[r2SCAN meta-GGA] Na2AcCrH8 (P-3m1): magnetic moment = 0.00 μB/atom
[HSE06 hybrid DFT] parapierrotite (TlSb5S8): theoretical band gap = 2.15 eV